Calculated properties

When CrGe₂Br₆ [C2/m, #12] is calculated with r²SCAN+U+rVV10, the unit cell volume (Z = 2) is 510.5 Å³ and the volume per atom is 28.36 Å³.
We ran PBEsol on LiCa₃ [Pm-3m, #221] and found that its unit cell volume is 144.5 Å³ and its number of atoms in the cell is 4.
We ran PET-MAD-S 1.6+D3(BJ) (machine-learned potential) on ZrPtSe4 [C2/m] and found that its unit cell volume (24 atoms) is 569.6 Å³.
We ran PET-OMAD-S (machine-learned potential) on LaTaNbIr₂ [I-4m2, #119] and found that its unit cell volume is 208.2 Å³ and its number of atoms in the cell is 10.